Cu2HgSnSe2S2 (space group C2) by r2SCAN+rVV10 => magnetic moment 0.00 μB/formula unit
CrRhCl6 (space group No. 5) by r2SCAN+U+rVV10 => total magnetic moment 3.00 μB per formula unit
Cu2WTcO6 (space group No. 148) by r2SCAN+U => magnetic moment per formula unit 0.00 μB
SrVZnF6 (space group No. 149) by r2SCAN => magnetic moment per formula unit 3.00 μB
VSn3S2Se6 (space group No. 10) by rev-vdW-DF2 (remark: another spin order may be lower) => net magnetic moment 0.98 μB/formula unit
mu-Nb6Co7 by vdW-DF2 (remark: other calculations of this phase find no net moment) => total spin moment 1.02 μB/formula unit
Ti2ReMoS8 (space group No. 156) by PBEsol => total magnetic moment 0.00 μB per formula unit
TaW2 (space group No. 63) by PBE => magnetic moment 0.00 μB/formula unit
Sc2Co3Ru (space group No. 194) by r2SCAN => magnetic moment per formula unit 4.20 μB
RbTlTe (space group Pnma) by r2SCAN+U => magnetic moment 0.00 μB per formula unit
LiCa2Pd3 (space group No. 166) by r2SCAN => net moment per formula unit 0.00 μB
FeCo2Rh (space group No. 139) by PBEsol (remark: another spin order may be lower) => magnetic moment 6.05 μB/formula unit
BeSi2Sb2 (space group F222) by r2SCAN+rVV10 => magnetic moment 0.00 μB per formula unit
NaFe4Sb12 (space group No. 10) by r2SCAN => total magnetic moment 0.00 μB per formula unit
MnFeH4 (space group No. 1) by r2SCAN => total magnetic moment 0.33 μB per formula unit
WCoFe6 (space group Fmmm) by r2SCAN (remark: another spin order may be lower) => total magnetic moment 14.07 μB per formula unit
Eu2GeS4 (space group P21/m) by r2SCAN+rVV10 (remark: the magnetic order is undecided) => magnetic moment 14.0 μB/formula unit
Ca2CoZnO2S2 (space group No. 156) by optB88-vdW (remark: another spin order may be lower) => total spin moment 3.00 μB/formula unit
rhombohedral LaCrO3 by WC (remark: not the ground state) => total spin moment 3.0 μB/formula unit
Pb2MnWO6 (space group No. 225) by LAK (remark: other calculations of this phase find no net moment) => net moment 5.0 μB/formula unit
Sr26LuO27 (space group Fm-3m) by r2SCAN0 => net moment 0.00 μB/formula unit
CaMgSiH (space group No. 62) by r2SCAN => magnetic moment per formula unit 0.00 μB
DyRu2Si2 (space group I4/mmm) by PBE (remark: 4f moments left out) => net moment m per formula unit 0.00 μB
Zr3O (space group No. 180) by revTPSS => total magnetic moment per formula unit 0.00 μB
Mg3FeAlGeO8 (space group No. 160) by r2SCAN+U => total spin moment per formula unit 0.00 μB
CuFeP (space group No. 189) by PBEsol (remark: another spin order may be lower) => net magnetic moment 1.87 μB/formula unit
FeAs3O9 (space group Cc) by r2SCAN+U => total magnetic moment 0.00 μB per formula unit
CaGeSe2 (space group No. 6) by r2SCAN => magnetic moment 0.00 μB per formula unit
Mn2Au2O5 (space group No. 2) by r2SCAN+U (remark: the magnetic order is undecided) => total magnetic moment 6.4 μB/formula unit
BiVSe4 (space group C2/m) by r2SCAN+D3(BJ) (remark: another spin order may be lower) => magnetic moment per formula unit 0.83 μB
Zn2Si2As3P (space group No. 5) by HSE06 => total spin moment 0.00 μB/formula unit
Ca4PtSn3 (space group P4/mmm) by PBEsol => magnetic moment per formula unit 0.00 μB